Computed values

According to DFT-r2SCAN, WZn2O5 (C2) has a volume of 11 A^3/atom.
At the r2SCAN+rVV10 with HSE06 band edges level, V_{Tb} in DyTb2Cs3S6 (C2/m) (optimal growth conditions for forming the defect) (remark: further charges may be stable) shows a formation energy in the +3 charge state with the Fermi level at the valence band maximum of 1.58 eV, a formation energy in the +2 charge state with the Fermi level at the valence band maximum of 2.14 eV, a formation energy in the +1 charge state with the Fermi level at the valence band maximum of 2.57 eV, a formation energy in the 0 charge state with the Fermi level at the valence band maximum of 4.04 eV, a formation energy in the -1 charge state with the Fermi level at the valence band maximum of 4.98 eV and a formation energy in the -2 charge state with the Fermi level at the valence band maximum of 6.15 eV.
According to DFT-r2SCAN, Sn2In2Ca (Cmcm) has an E_f of -0.3 eV per atom.
At the DFT-r2SCAN level, SrLa4Pb2GeBi (C2/m) shows an E_f of -0.9 eV per atom.